| Crystal | Symmetry | Theory | Result |
|---|---|---|---|
| Rh2CuInB | No. 123 | DFT-r2SCAN | nearest neighbours (Cu–B) 2.00 Å; nearest neighbours (Rh–B) 2.05 Å; nearest neighbours (Rh–In) 2.87 Å |
| FeV6Sb3O24 | No. 146 | r2SCAN+U | nearest neighbours (V–O) 1.64 Å; nearest neighbours (Sb–O) 1.96 Å; nearest neighbours (Fe–O) 1.98 Å |
| Sr3ScTa2O9 | No. 164 | DFT-r2SCAN | nearest neighbours (Ta–O) 1.96 Å; nearest neighbours (Sc–O) 2.07 Å; nearest neighbours (Sr–O) 2.83 Å |
| Ce3Ru4Al12 | No. 194 | DFT-r2SCAN | nearest neighbours (Ru–Al) 2.38 Å; nearest neighbours (Ce–Al) 2.97 Å |